Q: What does GAM give for Sr₂MgGa₃ [#8]?
A: The computed band-gap energy is 0.00 eV.